Calculated properties

Q: What does MACE-MPA-0 (machine-learned potential) give for Ni3 Si5 Ta1 (No. 44)?
A: The unit-cell volume is 253.6 Å³, the number of formula units Z is 2 and the volume per atom is 14.09 Å³.

Task: estimate the mBEEF result for Al2 Ga1 Sb3 (No. 119).
Answer: unit-cell volume (12 atoms) 352.3 Å³

Q: What does GGA-PBE give for Ga2 P3 Tl1 (No. 119)?
A: The unit-cell volume is 277.8 Å³, the number of atoms in the cell is 12 and the volume per atom is 23.15 Å³.

Task: estimate the HISS+SOC result for Cs1 O4 Os1 Rb1 (No. 82).
Answer: unit-cell volume 382.6 Å³ and number of formula units Z 2

Task: estimate the GGA-PBE result for Co1 Pt3 (No. 221).
Answer: unit-cell volume 58.68 Å³, number of atoms in the cell 4 and volume per atom 14.67 Å³

Task: estimate the PET-OMAD-S+D3(BJ) (machine-learned potential) result for LiCuInAlTe2S2 (P1).
Answer: unit-cell volume 185.4 Å³ and number of formula units Z 1

Task: estimate the GGA-PBE result for Cu1 I4 In1 (No. 82).
Answer: unit-cell volume (Z = 2) 536.2 Å³

Task: estimate the r²SCAN result for Ag2 Mg1 O4 Si1 (No. 121).
Answer: unit-cell volume (Z = 2) 206.0 Å³

Task: estimate the r²SCAN result for TiP-type HfAs (P63/mmc).
Answer: unit-cell volume (Z = 4) 157.6 Å³

Q: What does r²SCAN give for Mg1 Te4 Zn3 (No. 25)?
A: The unit-cell volume is 238.7 Å³ and the number of formula units Z is 1.

Task: estimate the EAM (force field) result for Fe1 Ni1 Pt1 (No. 187).
Answer: unit-cell volume (3 atoms) 35.19 Å³

Q: What does r2SCAN+rVV10 give for Mg1 Sb4 Te4 (No. 160)?
A: The unit-cell volume (hexagonal axes, Z = 3) is 871.3 Å³ and the volume per atom is 32.27 Å³.

Task: estimate the MACE-MPA-0 (machine-learned potential) result for O12 Si3 Ti1 Zr2 (No. 3).
Answer: unit-cell volume 293.0 Å³ and number of atoms in the cell 18

Task: estimate the r2SCAN+U+rVV10 result for Cr1 In1 O6 Te1 (No. 163).
Answer: unit-cell volume 204.1 Å³ and number of formula units Z 2

Q: What does r²SCAN give for 2H-SiC (No. 186)?
A: The unit-cell volume is 41.36 Å³, the number of formula units Z is 2 and the volume per atom is 10.34 Å³.

Task: estimate the r²SCAN result for Cu2 O4 Ti1 (No. 15).
Answer: unit-cell volume (28 atoms) 300.2 Å³

Task: estimate the GGA-PBE result for Ag2 Au2 Sb1 Sn1 (No. 25).
Answer: unit-cell volume (Z = 2) 284.7 Å³

Task: estimate the r²SCAN result for CaCdZnSe3 (P3m1).
Answer: unit-cell volume (Z = 1) 171.7 Å³

Task: estimate the HSE03 result for In1 N1 V2 (No. 166).
Answer: unit-cell volume (hexagonal axes) 155.9 Å³, number of formula units Z 3 and volume per atom 12.99 Å³

Q: What does r²SCAN give for Co1 Pd1 (No. 187)?
A: The unit-cell volume is 26.16 Å³ and the number of atoms in the cell is 2.

Q: What does r²SCAN give for O5 Pa2 Se2 Sr2 (No. 139)?
A: The unit-cell volume is 469.0 Å³, the number of atoms in the cell is 22 and the volume per atom is 21.32 Å³.

Task: estimate the PBE+D3 result for monoclinic GeP (No. 12).
Answer: unit-cell volume (Z = 12) 473.3 Å³

Q: What does WC give for BaZn2Sn (R-3m)?
A: The unit-cell volume (hexagonal axes) is 314.2 Å³ and the number of formula units Z is 3.

Q: What does PET-OMAD-S (machine-learned potential) give for As1 Ca2 Cd1 Sb1 (No. 36)?
A: The unit-cell volume is 537.0 Å³, the number of formula units Z is 4 and the volume per atom is 26.85 Å³.